Computed values

compound & space group & method & result \\
\hline
germanium phosphide (GeP) & No. 166 & r2SCAN & unit cell volume (hexagonal axes, Z = 6) 272.6 Å³ \\
HfZrN2 & No. 187 & PBEsol & conventional cell volume 46.33 Å³; number of atoms in the cell 4 \\
NiMnSe4 & P2/m & r²SCAN+rVV10 & unit-cell volume 117.2 Å³; number of atoms in the cell 6 \\
CaCo2O4 & No. 227 & PBEsol+U & unit cell volume (Z = 8) 595.4 Å³ \\
PbSiC2 & No. 186 & PET-OMAD-S (machine-learned potential) & volume of the conventional unit cell 112.0 Å³; number of atoms in the cell 8 \\
Cs4Al6O11 & C2/m & r2SCAN & unit-cell volume 707.7 Å³; number of atoms in the cell 42 \\
hexagonal tungsten carbide & - & r2SCAN & unit-cell volume (2 atoms) 20.82 Å³; volume per atom 10.41 Å³ \\
AlPOS3 & No. 1 & PBEsol & conventional cell volume (Z = 1) 123.0 Å³ \\
Tl2CdTe2 & No. 36 & r²SCAN+rVV10 & volume of the conventional unit cell 704.4 Å³; number of atoms in the cell 20 \\
CdGeO2 & P4mm & rev-vdW-DF2 & unit-cell volume (Z = 1) 57.51 Å³ \\
Ca3LaPd4 & P4/mmm & r2SCAN & cell volume (8 atoms) 179.1 Å³ \\
WSTe & No. 160 & LDA & unit cell volume (hexagonal axes) 182.2 Å³; number of atoms in the cell 9 \\
MgZrSb & No. 139 & PBEsol & conventional cell volume 274.0 Å³; number of formula units Z 4 \\
Zn3Cd & No. 44 & PBEsol & unit-cell volume (8 atoms) 129.0 Å³; volume per atom 16.13 Å³ \\
SrPdAg4 & No. 216 & r2SCAN & unit-cell volume (Z = 4) 482.6 Å³ \\
PtPd2Cd & No. 123 & PET-OMAD-S (machine-learned potential) & volume of the unit cell 62.10 Å³; number of atoms in the cell 4; volume per atom 15.53 Å³ \\
Mg2AgF5 & Cmcm & PBE0-1/3 & cell volume (Z = 4) 401.1 Å³; volume per atom 12.53 Å³ \\
P2NH2S3 & P1 & r²SCAN+D4 & unit cell volume (Z = 2) 302.6 Å³ \\
SnGeSeS & No. 160 & r2SCAN & unit cell volume (hexagonal axes) 315.5 Å³; number of formula units Z 3 \\
gold (Au) & - & PET-MAD-S 1.6 (machine-learned potential) & unit cell volume (4 atoms) 71.28 Å³ \\
K2TiRuC6 & Fm-3m & r2SCAN & unit cell volume (40 atoms) 554.1 Å³ \\
Fe4NiRh3 & No. 139 & r2SCAN & unit-cell volume 207.8 Å³; number of atoms in the cell 16; volume per atom 12.99 Å³ \\
LiBa2Bi3 & No. 129 & r²SCAN+rVV10 & cell volume 414.0 Å³; number of atoms in the cell 12 \\
Na3BiS4 & No. 217 & MACE-MPA-0 (machine-learned potential) & unit cell volume 383.8 Å³; number of atoms in the cell 16 \\